Calculated properties

Q: What does r²SCAN give for YNi6Ga6 (space group Immm)?
A: The bulk modulus K is 150 GPa.

In experiments on AgReO4 (I41/a), the bulk modulus is 31 GPa.
Task: estimate the r²SCAN+rVV10 result for silver perrhenate (space group #88).
Answer: bulk modulus K 56 GPa

Q: What does r²SCAN give for BaRuIrAs2 (space group I-4m2)?
A: The bulk modulus K is 91 GPa.

Q: What does r²SCAN give for Dy₂NiCu₃Si₄ (space group #115)?
A: The bulk modulus K is 133 GPa.